DFT results

Crystal & Symmetry & Functional & Remark & Result \\
\hline
ZnHgBeS$_3$ & P3m1 & r2SCAN meta-GGA & - & unit cell volume 118.2 Å³; number of formula units Z 1; volume per atom 19.70 Å³ \\
Ga$_2$InP$_3$ & P3m1 & DFT-LDA & - & conventional cell volume 128.4 Å³; number of atoms in the cell 6; volume per atom 21.40 Å³ \\
Tc$_2$Mo$_4$K$_3$Sb$_3$Se$_3$ & Amm2 & r²SCAN+rVV10 & - & volume of the conventional unit cell 857.4 Å³; number of formula units Z 2; volume per atom 28.58 Å³ \\
GaAlIn3As5 & Cm & MACE-MPA-0 (machine-learned potential) & - & conventional cell volume (20 atoms) 542.6 Å³ \\
Rh$_3$Fe$_2$Cr & Cmmm & DFT (PBEsol) & doubtful & unit-cell volume 301.2 Å³; number of formula units Z 4; volume per atom 12.55 Å³ \\
SnGe3 & P-4m2 & PBEsol+SOC & - & cell volume (4 atoms) 103.8 Å³ \\
NiFeLa$_4$O$_8$ & C2/m & DFT (PBEsol) & - & unit cell volume (28 atoms) 372.3 Å³ \\
Nb$_2$TaSi$_2$ & P4/mbm & HISS & - & volume of the unit cell (Z = 2) 155.0 Å³ \\
NiKCl$_3$ & Pm$\bar{3}$m & SevenNet-l3i5 (machine-learned potential) & not the ground state & cell volume (5 atoms) 117.3 Å³ \\
Ca4AuCu & I422 & HSE06 hybrid DFT & - & unit-cell volume (Z = 2) 361.1 Å³ \\
BaNi2As2O8 & R-3 & PBE+U & - & unit-cell volume (hexagonal axes, 39 atoms) 524.2 Å³ \\
Rb2PtS2 & Immm & DFT (PBEsol) & - & cell volume 255.3 Å³; number of formula units Z 2; volume per atom 25.53 Å³ \\
Ti$_2$Si & I4/mcm & PET-MAD-S 1.6 (machine-learned potential) & - & cell volume V 187.2 Å³; number of atoms in the cell 12; volume per atom 15.60 Å³ \\
ZnGaPS & Pmn21 & HSE06 hybrid DFT & - & unit cell volume 161.9 Å³; number of formula units Z 2 \\
C$_5$H$_3$ClN$_2$O$_2$ & P1 & rVV10 & - & volume of the unit cell 145.7 Å³; number of atoms in the cell 13 \\
Mn$_3$As$_2$O$_8$ & P2$_1$/c & r²SCAN+U & - & unit cell volume 340.3 Å³; number of formula units Z 2; volume per atom 13.09 Å³ \\